{"compound": "SrLaMnRhO6", "space_group": "R3", "system": "couplings: orders, transition: Curie, tesla: 5", "method": "r2SCAN+U fit to orders, Monte Carlo", "Curie temperature by the fit to orders [K]": 212}
{"compound": "inverse spinel nickel manganite", "space_group": "P4_122, no. 91", "system": "transition: Curie", "method": "r2SCAN+U fit to orders, Monte Carlo", "Curie temperature by the fit to orders [K]": 191, "expt.": "NiMn2O4 (Fd-3m): Curie temperature 116 K (cation distribution parameter y = 0.93)"}